When Ca2Co(CN)2 (space group Ibam) is calculated with r²SCAN, the volume of the unit cell (28 atoms) is 350.0 Å³ and the volume per atom is 12.50 Å³. When Al2Tl2SSe3 (space group P3m1) is calculated with r²SCAN, the volume of the conventional unit cell is 184.7 Å³ and the number of formula units Z is 1. When Pt2S3 (platinum sulfide) (space group R-3m) is calculated with r2SCAN+D4, the unit-cell volume (hexagonal axes, Z = 6) is 544.8 Å³. We ran r²SCAN on Au5InF8 (gold indium fluoride) (space group C2/m) and found that its unit cell volume is 511.8 Å³ and its number of atoms in the cell is 28. When EuHCl (space group R-3m) is calculated with GGA-PBE, the volume of the conventional unit cell (hexagonal axes, 18 atoms) is 448.6 Å³. When Ge8Si7C (space group R3m) is calculated with GGA-PBEsol, the volume of the conventional unit cell (hexagonal axes, Z = 3) is 967.8 Å³. When ordered Sn1.5Ge0.5C (space group Imm2) is calculated with GGA-PBEsol, the cell volume (12 atoms) is 232.2 Å³. When SrFCl (space group P6_3/mmc) is calculated with revPBE, the unit-cell volume is 135.1 Å³ and the number of atoms in the cell is 6. When K2InH5 (potassium indium hydride) (space group P4/mmm) is calculated with r²SCAN, the unit cell volume is 142.2 Å³ and the number of formula units Z is 1. When WPt2Cu intermetallic (space group P4/mmm) is calculated with EAM (force field), the cell volume V (4 atoms) is 58.90 Å³. We ran r²SCAN on Ta2Ti3C5 (tantalum titanium carbide) (space group Immm) and found that its unit cell volume (Z = 2) is 211.0 Å³. When MgRh5 (space group R32) is calculated with HSE12s, the unit cell volume (hexagonal axes) is 246.7 Å³ and the number of formula units Z is 3.